PET-OMAD-S (machine-learned potential) gives HgPd₂Zr (Fmmm, No. 69) a unit cell volume of 272.7 Å³, a number of atoms in the cell of 16 and a volume per atom of 17.04 Å³. r2SCAN+rVV10 predicts that Bi₃YNa₆ (Immm, No. 71) has a unit cell volume of 565.0 Å³, a number of atoms in the cell of 20 and a volume per atom of 28.25 Å³. PBE predicts that Co₂CuTe₄ (Fd3̄m, No. 227) has a unit cell volume of 1247 Å³, a number of atoms in the cell of 56 and a volume per atom of 22.27 Å³. r2SCAN+U gives IrFeNa₂O₆ (R3̄, No. 148) a unit cell volume (hexagonal axes, 30 atoms) of 328.2 Å³. SevenNet-0 (machine-learned potential) gives NiPtCoRu (P4mm, No. 99) a unit cell volume (Z = 1) of 50.40 Å³. r2SCAN gives Zn₂Cd₅Se₇ (R3m, No. 160) a unit cell volume (hexagonal axes, 42 atoms) of 1138 Å³ and a volume per atom of 27.09 Å³. MACE-MPA-0 (machine-learned potential) predicts that Ca₆Se₃TeS₂ (C2/m, No. 12) has a unit cell volume of 636.4 Å³ and a number of atoms in the cell of 24. MACE-MPA-0 (machine-learned potential) gives Ge₂BiSbTe₅ (Cm, No. 8) a unit cell volume (Z = 2) of 596.7 Å³.